Calculated properties

SevenNet-l3i5 (machine-learned potential) predicts that HfTi2N (space group Cmmm, orthorhombic) has a cell volume of 120.1 Å³, a number of formula units Z of 2 and a volume per atom of 15.01 Å³. r²SCAN gives GeNb4Te8 (space group Imm2, orthorhombic) a cell volume (26 atoms) of 717.3 Å³. r²SCAN+D3(BJ)-ATM predicts that InAlWO6 (space group P-31c) has a cell volume of 196.4 Å³ and a number of formula units Z of 2. r²SCAN gives Li2Ta2Se3S (space group P3m1) a cell volume of 140.1 Å³, a number of formula units Z of 1 and a volume per atom of 17.52 Å³. r²SCAN+D3(BJ) gives CuBiTeCl2 (space group Cmcm, orthorhombic) a cell volume of 503.9 Å³, a number of formula units Z of 4 and a volume per atom of 25.19 Å³. BEEF-vdW gives Hf3PtSe8 (space group P-3m1, trigonal) a cell volume (Z = 1) of 323.4 Å³. SevenNet-l3i5 (machine-learned potential) predicts that zinc telluride (ZnTe) (space group F-43m, cubic) has a cell volume of 236.7 Å³ and a number of atoms in the cell of 8. r²SCAN predicts that Sc3MoN5 (space group R-3m, rhombohedral) has a cell volume (hexagonal axes, 216 atoms) of 2717 Å³ and a volume per atom of 12.58 Å³. PBE+U gives sinoite (disilicon dinitride oxide) a cell volume of 243.7 Å³ and a number of formula units Z of 4. PET-MAD-S 1.6+D3(BJ) (machine-learned potential) predicts that ordered Al0.5In0.5N (space group R3m, rhombohedral) has a cell volume (hexagonal axes) of 153.2 Å³, a number of atoms in the cell of 12 and a volume per atom of 12.77 Å³. rev-vdW-DF2 predicts that CsCuS6 (space group P-1) has a cell volume of 798.7 Å³ and a number of atoms in the cell of 32. GGA-PBEsol predicts that lanthanum tritelluride (LaTe3) (space group Cmcm, orthorhombic) has a cell volume of 501.8 Å³, a number of atoms in the cell of 16 and a volume per atom of 31.36 Å³.